Calculated properties

HoTaC2 (space group R-3m) was studied in r²SCAN (remark: 4f moments left out), where its net moment equals 0.00 μB/atom.

Within r2SCAN with HSE06 band edges, As on Si's site in Zn2SnSiP4 (space group I-4) (in the growth that favours it most) is found to have a formation energy with Fermi level at valence band top (charge +1) of 0.20 eV, a formation energy with Fermi level at valence band top (charge 0) of 1.50 eV and a formation energy with Fermi level at valence band top (charge -1) of 3.21 eV.

monoclinic Rb2TaBr4F2 (space group C2/m, monoclinic) was studied in r2SCAN+rVV10, where its volume equals 28.7 Å³/atom.

Within r2SCAN+U, orthorhombic YBiCr2O8 (space group F222, orthorhombic) is found to have a sizes of spin moments (with spin-orbit coupling, Cr) of 0.82 μB and a net spin moment (with spin-orbit coupling) of 1.99 μB per formula unit.

CsGdZnTeSe2 (space group Cmcm) was studied in r2SCAN+rVV10, where its quadrupole coupling size (Gd) equals 303 MHz, its highest NQR line (Gd) equals 156 MHz, its field gradient Vzz (Zn) equals -3.15 ×10²¹ V/m², its field gradient's asymmetry (Zn) equals 0.73, its quadrupole coupling size (Zn) equals 9.29 MHz and its highest NQR line (Zn) equals 2.57 MHz.

orthorhombic MgNiSi2O6 (space group Pbca, orthorhombic) was studied in r2SCAN+U, where its electrons per atom (filled shells, Ni 3d) equals 8.2, its band centre from the valence band top (filled shells, Ni 3d) equals -2.42 eV, its electrons per atom (filled shells, Si 3p) equals 0.9, its band centre from the valence band top (filled shells, Si 3p) equals -4.79 eV, its electrons per atom (filled shells, O 2p) equals 5.2 and its band centre from the valence band top (filled shells, O 2p) equals -3.02 eV.

cubic Mo3Bi (space group Pm-3n, cubic) was studied in PET-OMAD-S (machine-learned potential), where its longitudinal speed of sound in a polycrystal equals 5.132 km/s, its transverse speed of sound in a polycrystal equals 2.593 km/s and its elastic Debye temperature equals 337.2 K.

hexagonal Zr2Ni3Al (space group P6_3/mmc, hexagonal) was studied in r²SCAN (remark: metallic, and in good metals electrons carry most of the heat), where its bulk over shear modulus equals 2.14, its longitudinal sound speed equals 5.92 km/s, its transverse sound speed equals 3.18 km/s, its mean sound speed equals 3.55 km/s, its Debye temperature equals 433 K and its minimum lattice thermal conductivity equals 1.1 W/(m K).

Within r2SCAN+rVV10, HfSi2(001) deposited on YSi(111) is found to have a work of separation of 1.99 J/m², a shortest distance across of 2.31 Å and a contact potential of 0.634 eV.

monoclinic Sc6P5S (space group C2/m, monoclinic) was studied in r²SCAN, where its unscreened plasma energy of free electrons equals 3.58 eV, its lowest plasmon equals 0.89 eV, its width of clear window above plasmon equals 0.05 eV, its sunlight absorbed by an opaque piece equals 60 %, its daylight through a 10 nm film equals 34 % and its width of hyperbolic range equals 0.00 eV.

Within r²SCAN, HfFeAs (space group Pnma) is found to have a largest spin moment within a sphere of 2.47 μB, a mean spin splitting in the top 1 eV of filled states of 0.084 eV, a mean spin splitting in the bottom 1 eV of empty states of 0.051 eV and a best other order less best altermagnet of 17 meV per magnetic atom.

Within r2SCAN with HSE06 band edges, a Br-on-N antisite defect (BrN) in orthorhombic La2NBr2F (space group Ibam, orthorhombic) (remark: further charges may be stable) is found to have a unpaired electrons (charge +2) of 0.00 and a unpaired electrons (charge +1) of 1.

the junction between AlSb0.3125As0.6875 and GaAs, coherently strained to (001)-oriented GaAs was studied in HSE06 with spin–orbit coupling, where its electron barrier from the first layer into the second equals -0.032 eV, its hole barrier from the first layer into the second equals 0.047 eV, its calculated first layer's gap equals 1.289 eV and its calculated second layer's gap equals 1.304 eV.

orthorhombic ordered Sc0.5Ga0.5N (space group Pmc2_1, orthorhombic) (cell parameters taken from ScAlN2) was studied in GGA-PBEsol, where its mean distance to the nearest neighbour equals 1.951 Å and its mean distance from the Ga site to its 4 nearest neighbours equals 1.970 Å.

monoclinic Gd2MgRhO6 (space group P2_1/c, monoclinic) was studied in r²SCAN, where its mean Bader charge (Gd) equals 2.16 e, its mean Bader charge (Mg) equals 1.75 e, its mean Bader charge (Rh) equals 1.57 e and its mean Bader charge (O) equals -1.28 e.

monoclinic CoGeOS (space group P2_1/m, monoclinic) was studied in r2SCAN+rVV10, where its hole mass (along b) equals 0.48 m_e and its hole mass (along a) equals 0.71 m_e.

Within r²SCAN, orthorhombic Ta6Nb5Al (space group Immm, orthorhombic) is found to have a states at Fermi level with spin-orbit coupling of 1.15 per eV per atom and a cohesive energy with spin-orbit coupling of 6.74 eV/atom.

monoclinic K2SrUSe4 (space group P2/m, monoclinic) was studied in r2SCAN+rVV10, where its hole mass (along b) equals 0.78 m_e, its hole mass (at 5° from a) equals 10 m_e and its hole mass (at 5° from the normal to the ab plane) equals 48 m_e.

SrP8N14 (space group Cmcm) was studied in r²SCAN, where its volume equals 11.7 Å³/atom.

monoclinic FeBi2HfO6 (space group P2_1/c, monoclinic) was studied in PET-OMat-S (machine-learned potential), where its lowest optical phonon at the zone centre (negative if imaginary) equals 32.12 cm⁻¹.

tetragonal Ti4Ru5Sn (space group P4/mmm, tetragonal) was studied in r²SCAN, where its plasma frequency equals 3.05 eV, its rms Fermi velocity equals 6.01 ×10⁵ m/s, its resistivity times mean free path equals 33.8 ×10⁻¹⁶ Ω m², its lowest plasma frequency equals 0.95 eV, its highest plasma frequency equals 3.67 eV and its resistivity times mean free path along best axis equals 23.4 ×10⁻¹⁶ Ω m².

Ba5CaTe6 (space group C2/m) was studied in r2SCAN+rVV10 (remark: without LO-TO splitting), where its top optical phonon equals 142 cm-1.

Within r2SCAN+U, orthorhombic chromium phosphate (space group Imma, orthorhombic) is found to have an energy above hull of 0.0 meV/atom and a density of 3.43 g/cm³.

monoclinic Y5Rh2 (space group C2/c, monoclinic) was studied in r²SCAN, where its states at the Fermi level equals 1.09 per eV per atom.